Q: What does r²SCAN give for Dy12Ti2Si10O41 (C2/m, #12)?
A: The volume of the unit cell (130 atoms) is 1739 Å³ and the volume per atom is 13.38 Å³.

Task: estimate the SevenNet-0 (machine-learned potential) result for Cs2RhF6 (P-3m1, #164).
Answer: volume of the unit cell (Z = 1) 177.3 Å³

Task: estimate the WC result for ScN (P63/mmc, #194).
Answer: volume of the unit cell 46.00 Å³ and number of atoms in the cell 4

Task: estimate the GGA-PBEsol result for TiMoTaC3 (P3m1, #156).
Answer: volume of the unit cell 62.08 Å³ and number of formula units Z 1

Task: estimate the r2SCAN+rVV10 result for Mn2Se3 (R-3m, #166).
Answer: volume of the unit cell (hexagonal axes) 311.2 Å³, number of atoms in the cell 15 and volume per atom 20.75 Å³

Q: What does SG4 give for Na2Li2SrP2 (R-3m)?
A: The volume of the unit cell (hexagonal axes) is 430.1 Å³ and the number of formula units Z is 3.

Q: What does Stillinger-Weber (force field) give for Cd8TeS3Se4 (R3m, #160)?
A: The volume of the unit cell (hexagonal axes) is 1311 Å³ and the number of formula units Z is 3.

Task: estimate the r2SCAN+rVV10 result for Tl2Cd3Br8 (R-3m, #166).
Answer: volume of the unit cell (hexagonal axes) 1297 Å³ and number of atoms in the cell 39

Q: What does r²SCAN give for Co2NiGa3 (P-3m1)?
A: The volume of the unit cell (Z = 2) is 142.7 Å³ and the volume per atom is 11.89 Å³.

Q: What does PBE+D3 give for SnO2 (P3221, #154)?
A: The volume of the unit cell (Z = 3) is 154.2 Å³.

Task: estimate the GGA-PBEsol result for BiSb (R3m, #160).
Answer: volume of the unit cell (hexagonal axes) 193.1 Å³ and number of formula units Z 3

Task: estimate the r²SCAN result for ZrNbAs (Pnma).
Answer: volume of the unit cell (12 atoms) 219.2 Å³

Task: estimate the MACE-MPA-0 (machine-learned potential) result for IrRhAl2 (P4/mmm, #123).
Answer: volume of the unit cell (4 atoms) 54.26 Å³

Task: estimate the r2SCAN+rVV10 result for YHCl (R-3m).
Answer: volume of the unit cell (hexagonal axes, 18 atoms) 331.9 Å³ and volume per atom 18.44 Å³

Q: What does GGA-PBEsol give for Hf3ZrGe4Sb4 (I4mm, #107)?
A: The volume of the unit cell (24 atoms) is 486.9 Å³.

Q: What does MACE-MPA-0+D3(BJ) (machine-learned potential) give for thortveitite-type Ca2As2O7 (C2/m, #12)?
A: The volume of the unit cell is 322.0 Å³, the number of atoms in the cell is 22 and the volume per atom is 14.63 Å³.

Q: What does AM05 give for In2GaAlAs4 (P-42m)?
A: The volume of the unit cell is 207.8 Å³ and the number of formula units Z is 1.

Q: What does r2SCAN+D3(BJ) give for MgZrO3 (R-3c, #167)?
A: The volume of the unit cell (hexagonal axes, Z = 6) is 358.4 Å³ and the volume per atom is 11.95 Å³.

Q: What does GGA-PBEsol give for BaCaBiSbO6 (R3, #146)?
A: The volume of the unit cell (hexagonal axes) is 445.3 Å³ and the number of atoms in the cell is 30.

Task: estimate the GGA-PBEsol result for VCo4Ga3 (I4/mmm).
Answer: volume of the unit cell (16 atoms) 183.6 Å³ and volume per atom 11.48 Å³

Task: estimate the r2SCAN+rVV10 result for C52H46Se4 (P-1, #2).
Answer: volume of the unit cell (102 atoms) 1131 Å³ and volume per atom 11.09 Å³

Task: estimate the r²SCAN result for K5CuO2Te (P4/mmm).
Answer: volume of the unit cell 258.9 Å³ and number of atoms in the cell 9

Task: estimate the r2SCAN+rVV10 result for YBi2S4Br (C2/m, #12).
Answer: volume of the unit cell 398.4 Å³ and number of formula units Z 2

Task: estimate the r2SCAN+rVV10 result for Sn4As3Se (Cmmm, #65).
Answer: volume of the unit cell 386.2 Å³, number of atoms in the cell 16 and volume per atom 24.14 Å³